First-principles data

DFT-r2SCAN predicts that Al4C2SeS (I-4) has a modulus of elasticity in shear of 71 GPa and an elastic modulus (E) of 177 GPa.
DFT-r2SCAN predicts that Cs3As2F9 (P-3m1, trigonal) (remark: has imaginary modes) has a softest phonon mode frequency (negative if unstable) of -164 cm-1, a frequency of the highest phonon mode of 557 cm-1 and a highest zone-centre LO frequency of 557 cm-1.
r2SCAN+U gives Ba3Nb2MoO9 (P-3m1, trigonal) a bulk modulus B of 171 GPa.
PET-OMat, harmonic, on a structure that the potential relaxed and DFT didn't gives FeGa2Sn (P-4) a lowest Γ-point optical phonon frequency from a machine-learned potential (negative if imaginary) of -28 cm-1, a MLIP highest zone-center phonon frequency without the non-analytical correction of 271 cm-1, a lowest phonon frequency at cell-doubling wavevectors from a machine-learning potential (negative if imaginary) of -58 cm-1, an imaginary soft-mode frequency from an ML potential (most negative value, 0 if none) of -58 cm-1 and a highest phonon wavenumber calculated with a machine-learning force field of 271 cm-1.
r2SCAN+rVV10 gives La2YBi3 (Immm) an elastic stiffness C11 of 96.3 GPa, an elastic stiffness C12 of 15.3 GPa, an elastic stiffness C13 of 54.2 GPa, an elastic stiffness C22 of 134 GPa, an elastic stiffness C23 of 15.5 GPa and an elastic stiffness C33 of 95.4 GPa.
DFT-r2SCAN predicts that Ti2Ni2Al (P4/mbm, tetragonal) (remark: metallic, and in good metals electrons carry most of the heat) has a ratio of bulk to shear moduli (K/G) of 2.14, a P-wave velocity VP of 6.77 km s⁻¹, a transverse elastic wave velocity vt of 3.63 km s⁻¹, an average speed of sound of 4.06 km s⁻¹, a Debye characteristic temperature of 504 K and a minimum lattice contribution to the thermal conductivity of 1.4 W/m-K.
HSE06 + spin-orbit coupling predicts that electron transport in monoclinic BaBiO3 (C2/m, monoclinic) has a S (600 K, doping 1e+18 cm⁻³) of -435 μV/K, a S (600 K, doping 1e+19 cm⁻³) of -279 μV/K and a S (600 K, doping 1e+20 cm⁻³) of -130 μV/K.
DFT-r2SCAN gives K3CrPu2S6 (C2/m, monoclinic) an absolute local spin moment on Cr including SOC of 3.01 μ_B, an absolute local spin moment on Pu including SOC of 4.54 μ_B and a spin contribution to the total magnetic moment with SOC of 12.71 μB per formula unit.
DFT-r2SCAN predicts that FePt9Al2 (P4/mmm, tetragonal) has a modulus of elasticity in shear of 96.4 GPa, an elastic modulus (E) of 256 GPa, a ν of 0.33, a calculated density of 17.6 g/cc, a bulk modulus B of 249 GPa and a Ranganathan–Ostoja-Starzewski anisotropy index of 0.31.
PET-OMat-S (machine-learned potential) predicts that Pt3CuAl2 (P3m1, trigonal) (constrained to the Ag3CuAl2 lattice) has a lowest zone-center optical phonon frequency (negative if imaginary) of 22.35 cm-1.
DFT-r2SCAN predicts that RuAlSi (P-1, triclinic) has an absolute value of the nuclear quadrupole coupling constant of aluminum of 5.76 MHz, a highest Al NQR frequency of 1.56 MHz, a zz component of the Si electric-field-gradient tensor in its principal axis system of 2.35 ×10²¹ V/m² and an electric field gradient asymmetry η at the silicon nucleus of 0.97.
r2SCAN with HSE06 band edges predicts that a vacant P site (Va_P) in CuAu-type In0.5Ga0.5P (in the growth environment that most promotes this defect) has a formation energy at the VBM for charge state +3 of 1.42 eV, a formation energy at the VBM for charge state +2 of 1.44 eV, a formation energy at the VBM for charge state +1 of 1.09 eV, a formation energy at the VBM for charge state 0 of 2.22 eV, a formation energy at the VBM for charge state -2 of 4.91 eV and a formation energy at the VBM for charge state -3 of 6.71 eV.
DFT-r2SCAN gives Cs3HgF6 (P21/c, monoclinic) an average volume of cesium atoms by Bader partitioning of 37.0 Å³, an average volume of mercury atoms by Bader partitioning of 16.0 Å³ and an average volume of fluorine atoms by Bader partitioning of 17.7 Å³.
r2SCAN+rVV10 gives NaLiCeSe3 (P21/m) an energy separation ΔE to the next valence band of 0.03 eV.
r2SCAN+U gives the MgFeCrO4(001) surface (Imma, orthorhombic) (terminated by a half layer of Mg, with Cr2O4 beneath, from the bulk band edges) a surface electron affinity (EA) of 3.35 eV.
rev-vdW-DF2 gives SnO (Pmn21) (-1% biaxial strain in the (100) plane) a hole effective mass (harmonic mean over directions) of 0.902 m_0, a strain energy Es of 0.708 meV per atom and an average in-plane stress (tensile positive) of -0.368 GPa.